First-principles data

Br2F4K2V (space group Fmmm) by r²SCAN+U => quadrupole coupling size (V) 12.5 MHz, highest NQR line (V) 2.68 MHz, field gradient Vzz (Br) 22.5 ×10²¹ V/m², field gradient's asymmetry (Br) 0.19, quadrupole coupling size (Br) 168 MHz, highest NQR line (Br) 84.6 MHz
CGeNaO7P (space group P21/m) by r2SCAN meta-GGA => quadrupole coupling size (Ge) 18.9 MHz, highest NQR line (Ge) 3.13 MHz, field gradient Vzz (C) 2.64 ×10²¹ V/m², field gradient's asymmetry (C) 0.67, field gradient Vzz (P) -0.51 ×10²¹ V/m², field gradient's asymmetry (P) 0.21
Br6Cs2KRb3 (space group C2/m) by r²SCAN+rVV10 => quadrupole coupling size (K) 0.510 MHz, highest NQR line (K) 0.264 MHz
V4CrNi (space group P4/mmm) by r2SCAN meta-GGA => quadrupole coupling size (Ni) 2.19 MHz, highest NQR line (Ni) 1.12 MHz